MgZn5SSe5 (Pm, monoclinic) by r²SCAN+D4 → mean electronic dielectric constant ε∞ 5.853, static refractive index n(0) averaged over directions 2.419
Mg4InGaSb2N8 (Pm, monoclinic) by r²SCAN+D3(BJ) → mean electronic dielectric constant ε∞ 5.319, static refractive index n(0) averaged over directions 2.306
RbCsMgBr3Cl (Imm2) by r²SCAN → mean electronic dielectric constant ε∞ 2.736, static refractive index n(0) averaged over directions 1.654
K2Ca2BiAs (P4mm, tetragonal), +1.5% biaxial strain in the (001) plane by r²SCAN+D3(BJ)-ATM → mean electronic dielectric constant ε∞ 5.775, static refractive index n(0) averaged over directions 2.403
Rb2GeAs2 (Ibam, orthorhombic) by GGA-PBEsol (remark: doubtful) → mean electronic dielectric constant ε∞ 6.950, static refractive index n(0) averaged over directions 2.636
Li4Zn4As3P (Cm, monoclinic) by GGA-PBEsol (remark: doubtful) → mean electronic dielectric constant ε∞ 13.38, static refractive index n(0) averaged over directions 3.659
NaGeAs (P3m1, trigonal) by GGA-PBEsol (remark: doubtful) → mean electronic dielectric constant ε∞ 12.85, static refractive index n(0) averaged over directions 3.584
In6GaAlP8 (R3m, rhombohedral) by GGA-PBEsol (remark: doubtful) → mean electronic dielectric constant ε∞ 10.91, lattice thermal conductivity at 300 K, averaged over x, y and z 26.39 W/(m·K), κL perpendicular to c at 300 K 29.60 W/(m·K), κL,c(300 K) 19.98 W/(m·K), isotopically pure lattice thermal conductivity κ_pure at 300 K, averaged over x, y and z 26.59 W/(m·K), static refractive index n(0) averaged over directions 3.302
InTaO4 (P2_1/c, monoclinic) by r²SCAN → mean electronic dielectric constant ε∞ 4.633, static refractive index n(0) averaged over directions 2.153
Mg3Zn2Te5 (I-4m2, tetragonal) by AM05 → mean electronic dielectric constant ε∞ 6.718, static refractive index n(0) averaged over directions 2.592, extraordinary minus ordinary refractive index -0.057
PoAlGaS4 (I-4, tetragonal) by BLYP → mean electronic dielectric constant ε∞ 6.634, static refractive index n(0) averaged over directions 2.576, extraordinary minus ordinary refractive index -0.426
Pt2SnSiS2 (P2_1, monoclinic) by GGA-PBEsol (remark: doubtful) → mean electronic dielectric constant ε∞ 17.38, static refractive index n(0) averaged over directions 4.168
BeMg2O3 (Imm2, orthorhombic) by DFT-LDA → mean electronic dielectric constant ε∞ 3.075, static refractive index n(0) averaged over directions 1.754